DFT results

Ag3TeF in R3, rhombohedral by r2SCAN → hole mass (harmonic mean over directions) 0.501 m_e